Calculated properties

Task: estimate the PET-MAD-S 1.6+D3(BJ) (machine-learned potential) result for monoclinic NbTeI<sub>3</sub> in P2/c.
Answer: conventional cell volume (Z = 4) 709.9 Å³ and volume per atom 35.50 Å³